First-principles data

## Mg2Se4Si (space group No. 62)
r2SCAN+rVV10 results
total spin moment: 0.00 μB per formula unit

## AgAuH6Rb2 (space group No. 139)
DFT (r2SCAN) results
total spin moment: 0.00 μB per formula unit

## Cu4S4Si (space group No. 205)
DFT (r2SCAN) results
total spin moment: 0.00 μB per formula unit

## Co3Pd2 (space group P-3m1)
BEEF-vdW results
remark: another spin order may be lower
total spin moment: 5.42 μB per formula unit

## MgMn2Zn (space group No. 225)
DFT (r2SCAN) results
total spin moment: 0.00 μB per formula unit

## perovskite BiO3Sr
r2SCAN+rVV10 results
total spin moment: 0.00 μB per formula unit

## FeGa (space group No. 191)
DFT (r2SCAN) results
total spin moment: 0.00 μB per formula unit

## Rh2S6SiZn (space group No. 163)
r2SCAN+rVV10 results
total spin moment: 0.00 μB per formula unit

## As3GeSc4 (space group No. 221)
DFT (r2SCAN) results
total spin moment: 0.00 μB per formula unit

## CaY2P (space group R-3m)
r2SCAN+rVV10 results
total spin moment: 0.00 μB per formula unit

## MgSn5N4 (space group P3m1)
r2SCAN+rVV10 results
total spin moment: 0.00 μB per formula unit

## B2Bi2O3Te3 (space group No. 2)
r2SCAN+rVV10 results
total spin moment: 0.00 μB per formula unit

## AmLi2O3 (space group No. 65)
DFT (r2SCAN) results
total spin moment: 5.00 μB per formula unit

## Pt3Se8Ta2 (space group No. 55)
DFT (r2SCAN) results
total spin moment: 0.00 μB per formula unit

## Co4Ge4Mg3 (space group No. 71)
DFT (r2SCAN) results
total spin moment: 0.00 μB per formula unit

## Cd2InBi5 (space group Cm)
r2SCAN+rVV10 results
total spin moment: 0.00 μB per formula unit

## LiBeGe (space group P-6m2)
DFT (PBE) results
total spin moment: 0.00 μB per formula unit

## Ir3La (space group No. 194)
r2SCAN+rVV10 results
total spin moment: 0.00 μB per formula unit

## MnZn4Zr (space group No. 216)
DFT (r2SCAN) results
total spin moment: 1.23 μB per formula unit

## InSbTeZn (space group No. 156)
DFT (r2SCAN) results
total spin moment: 0.00 μB per formula unit

## MgAl2SnSb4 (space group I-4)
DFT (r2SCAN) results
total spin moment: 0.00 μB per formula unit

## ferberite (FeWO4) (space group P2/c)
DFT (r2SCAN) results
total spin moment: 0.00 μB per formula unit

## Al2Pd2U (space group No. 129)
DFT (r2SCAN) results
total spin moment: 0.00 μB per formula unit

## Co4HfMg2Si4 (space group No. 139)
DFT (PBEsol) results
total spin moment: 0.00 μB per formula unit